formula	space group	method	result
rocksalt InN	Fm-3m	r²SCAN	unit cell volume (Z = 4) 100.8 Å³
Li-Pd-Cu compound Li2PdCu9	P-3m1	r²SCAN	unit cell volume 142.7 Å³; number of atoms in the cell 12; volume per atom 11.89 Å³
LuCr2Co2B (lutetium chromium cobalt boride)	Cmm2	PBE	unit cell volume (24 atoms) 298.3 Å³
LaAuZn2Ge (lanthanum gold zinc germanide)	Imm2	r²SCAN	unit cell volume (Z = 2) 199.4 Å³